First-principles data

Within r2SCAN, AuUSi (space group #187) is found to have a resistivity–mean free path product along the worst axis of 36.1 ×10⁻¹⁶ Ω m².
Within r2SCAN, CuLa₂PN (space group #11) is found to have a dip position in the reflection spectrum of 580 nm and a reflectivity at the dip wavelength of 29 %.